Task: estimate the r²SCAN+rVV10 result for orthorhombic InHfF<sub>5</sub> (space group Immm).
Answer: monolayer ionization energy 8.08 eV, 1L electron affinity 3.43 eV, single-layer thickness (outermost atoms, center to center) 2.64 angstrom, interlayer spacing in the crystal 4.29 angstrom and shortest interlayer contact distance d<sub>min</sub> 2.67 angstrom